Calculated properties

According to PBEsol+DMFT, IrMo₂Si₃ in #123 (biaxial ε∥ = +2%, (110) plane) has an electronic heat capacity coefficient of 10.458 mJ/(mol K²).
At the PET-OMAD-S (machine-learned potential) level, NiAl5 in C2/m shows a lowest ω_opt(Γ) (< 0 if imaginary) of 109.3 1/cm, a mean linear expansion coefficient α at 300 K of 21.59 10⁻⁶/K, a Gruneisen gamma at 300 K of 2.704, a Cp at 300 K of 142.14 J/(mol K) and an entropy S at T = 298.15 K of 166.08 J/(mol K).
At the PBEsol+DMFT level, WNi4 in I4/m (on the lattice of MnNi4) shows an electronic heat capacity coefficient of 13.825 mJ/(mol K²).
At the r²SCAN, harmonic, at constant volume level, Zr₂CaO₂N₂ in #166 shows a molar heat capacity at constant volume at 298 K (harmonic, r²SCAN) of 134.4 J/(mol K).
According to r²SCAN, CuIrSc₂ in #123 has a distance to the convex hull of 35 meV atom⁻¹, an energy of cohesion of 5.47 eV atom⁻¹, a Fermi-level density of states of 0.48 per eV per atom, an unenhanced Sommerfeld coefficient γ of 4.52 mJ/(mol K²), a crystallographic density Dx of 8.55 g/cm^3 and an E_form (SOC) of -0.697 eV atom⁻¹.
According to PBEsol+DMFT, AlIr₄Nb₂Ti in #166 has an electronic heat capacity coefficient of 15.984 mJ/(mol K²).
According to r²SCAN, harmonic, at constant volume, Ruddlesden–Popper Sr3Ti2O7 in I4/mmm has a molar heat capacity at constant volume at 298 K (harmonic, r²SCAN) of 244 J/(mol K).
According to PBEsol+DMFT, AuCoTaMg in #99 (with the lattice vectors of MgTaPtAu) has an electronic heat capacity coefficient of 8.236 mJ/(mol K²).
At the PBEsol+DMFT level, CrNiCuS₄ in #23 shows an electronic heat capacity coefficient of 11.263 mJ/(mol K²).
According to r²SCAN, Ag₅Br₅F₂ in #12 has a distance to the convex hull of 7 meV atom⁻¹, an energy of cohesion of 2.55 eV atom⁻¹, a Fermi-level density of states of 0.34 per eV per atom, an unenhanced Sommerfeld coefficient γ of 9.7 mJ/(mol K²) and a crystallographic density Dx of 5.90 g/cm^3.
At the r²SCAN level, Ag12GaSn3 in P4/mmm shows a distance to the convex hull of 45 meV atom⁻¹, an energy of cohesion of 2.90 eV atom⁻¹, a Fermi-level density of states of 0.29 per eV per atom, an unenhanced Sommerfeld coefficient γ of 10.7 mJ/(mol K²), a crystallographic density Dx of 9.72 g/cm^3 and an E_form (SOC) of 0.043 eV atom⁻¹.
According to r²SCAN, Ag₃SeO₃F₃ in #146 has a Cv (T = 50 K) of 78 J/(mol K), a Cv (T = 100 K) of 133 J/(mol K), a Cv (T = 200 K) of 190 J/(mol K), a Cv (T = 298 K) of 215 J/(mol K), a Cv (T = 600 K) of 239 J/(mol K) and a Cv (T = 1000 K) of 245 J/(mol K).
According to r²SCAN, Au₈Pd₄Ca in #139 has a distance to the convex hull of 32 meV atom⁻¹, an energy of cohesion of 3.79 eV atom⁻¹, a Fermi-level density of states of 0.34 per eV per atom, an unenhanced Sommerfeld coefficient γ of 10.4 mJ/(mol K²), a crystallographic density Dx of 14.36 g/cm^3 and an E_form (SOC) of -0.259 eV atom⁻¹.
According to r²SCAN, Ti3BTe in P21/m has a distance to the convex hull of 87 meV atom⁻¹, an energy of cohesion of 5.13 eV atom⁻¹, a Fermi-level density of states of 0.65 per eV per atom, an unenhanced Sommerfeld coefficient γ of 7.65 mJ/(mol K²), a crystallographic density Dx of 6.11 g/cm^3 and an E_form (SOC) of -0.620 eV atom⁻¹.
According to r²SCAN, AuIr₄Ta₅ in #123 has a distance to the convex hull of 34 meV atom⁻¹, an energy of cohesion of 7.70 eV atom⁻¹, a Fermi-level density of states of 0.72 per eV per atom, an unenhanced Sommerfeld coefficient γ of 17.0 mJ/(mol K²), a crystallographic density Dx of 19.27 g/cm^3 and an E_form (SOC) of -0.542 eV atom⁻¹.
According to a learned potential, harmonic, at constant volume, without any electrons' part, on a structure that the potential relaxed and DFT didn't, Sr2(O2)F2 in C2/m has a harmonic vibrational heat capacity at T = 298 K using a machine-learning force field (MLFF) of 129.6 J/(mol K).
According to PBEsol+DMFT, VWCd₂N₄ in #187 has an electronic heat capacity coefficient of 16.280 mJ/(mol K²).
At the PBEsol+DMFT level, NiTiLaAs₂ in #119 (with the lattice vectors of SrTiNiAs₂) shows an electronic heat capacity coefficient of 13.450 mJ/(mol K²).
At the r²SCAN level, Ni₂In with Ag substituted for 3 of the 16 Ni atoms and Al for 2 of the 8 In atoms (remark: it fails the test of stability) shows a relative volume of formation of -12.52 %, a formation energy (E_form) of -0.1186 eV/atom and a reaction energy for formation from competing phases of 0.1341 eV/atom.
According to r²SCAN, Ba3YPd2O9 in P63/mmc has a distance to the convex hull of 1 meV atom⁻¹, an energy of cohesion of 5.09 eV atom⁻¹, a Fermi-level density of states of 0.47 per eV per atom, an unenhanced Sommerfeld coefficient γ of 16.7 mJ/(mol K²) and a crystallographic density Dx of 6.46 g/cm^3.
According to r²SCAN, β-GaCo has a distance to the convex hull of 0.0 meV atom⁻¹, an energy of cohesion of 3.97 eV atom⁻¹, a Fermi-level density of states of 0.31 per eV per atom, an unenhanced Sommerfeld coefficient γ of 1.48 mJ/(mol K²) and a crystallographic density Dx of 9.17 g/cm^3.
At the PBEsol+DMFT level, GaCo₅ in #65 shows an electronic heat capacity coefficient of 68.10 mJ/(mol K²).
In experiments on unstrained MoC (phase not stated), the Sommerfeld coefficient is 4.4 mJ/(mol K²) (nearly stoichiometric, composition closest to 1:1). At the PBEsol+DMFT level, γ-MoC in P-6m2 (+1% biaxial strain in the (0001) plane) shows an electronic heat capacity coefficient of 1.068 mJ/(mol K²).
According to r²SCAN, SrAu2Zn2 in I4/mmm has a distance to the convex hull of 0.0 meV atom⁻¹, an energy of cohesion of 2.87 eV atom⁻¹, a Fermi-level density of states of 0.40 per eV per atom, an unenhanced Sommerfeld coefficient γ of 4.65 mJ/(mol K²), a crystallographic density Dx of 9.53 g/cm^3 and an E_form (SOC) of -0.572 eV atom⁻¹.
According to r²SCAN, VTi₃Se₆ in #148 has a distance to the convex hull of 1 meV atom⁻¹, an energy of cohesion of 4.69 eV atom⁻¹, a Fermi-level density of states of 0.47 per eV per atom, an unenhanced Sommerfeld coefficient γ of 11.1 mJ/(mol K²) and a crystallographic density Dx of 5.39 g/cm^3.
According to r²SCAN, WTaB₂ in #38 has a distance to the convex hull of 0.0 meV atom⁻¹, an energy of cohesion of 7.72 eV atom⁻¹, a Fermi-level density of states of 0.33 per eV per atom, an unenhanced Sommerfeld coefficient γ of 3.08 mJ/(mol K²), a crystallographic density Dx of 14.91 g/cm^3 and an E_form (SOC) of -0.635 eV atom⁻¹.
According to r²SCAN, La8GaAl2 in C2/m has a distance to the convex hull of 34 meV atom⁻¹, an energy of cohesion of 4.06 eV atom⁻¹, a Fermi-level density of states of 0.94 per eV per atom, an unenhanced Sommerfeld coefficient γ of 24.4 mJ/(mol K²) and a crystallographic density Dx of 5.94 g/cm^3.
At the PBEsol+DMFT level, the (10-10) surface of Zr3CoAl3Sn2 in P-62m (18.1 Å film) shows an electronic heat capacity coefficient of 24.786 mJ/(mol K²).
In experiments on CaSO4 (orthorhombic, Cmcm), the standard entropy is 107 J/(mol K). At the r²SCAN+rVV10, harmonic level, monazite-type CaSO4 in P21/c shows an upper edge divided by lower edge of the lowest-frequency gap in the r2SCAN phonon spectrum (set to 1 without a gap) of 1.23, a r2SCAN ZPE of 91.2 meV atom⁻¹ and a S_vib(298 K, r2SCAN+vdW) of 108.6 J/(mol K).
Experiment gives Pd5As (monoclinic) a density of 11.37 g/cm³ (single crystal, calculated from X-ray cell, X-ray diffraction). According to r²SCAN, Pd₅As in #12 has a distance to the convex hull of 0.0 meV atom⁻¹, an energy of cohesion of 4.17 eV atom⁻¹, a Fermi-level density of states of 0.49 per eV per atom, an unenhanced Sommerfeld coefficient γ of 6.96 mJ/(mol K²) and a crystallographic density Dx of 11.12 g/cm^3.
According to r²SCAN+rVV10, La₃SbP in #62 has a distance to the convex hull of 32 meV atom⁻¹, an energy of cohesion of 5.17 eV atom⁻¹, a Fermi-level density of states of 0.51 per eV per atom, an unenhanced Sommerfeld coefficient γ of 6.05 mJ/(mol K²), a crystallographic density Dx of 6.18 g/cm^3 and an E_form (SOC) of -1.364 eV atom⁻¹.
According to r²SCAN, C14 Laves phase BaNa₂ has a distance to the convex hull of 0.0 meV atom⁻¹, an energy of cohesion of 1.42 eV atom⁻¹, a Fermi-level density of states of 0.70 per eV per atom, an unenhanced Sommerfeld coefficient γ of 4.92 mJ/(mol K²) and a crystallographic density Dx of 2.15 g/cm^3.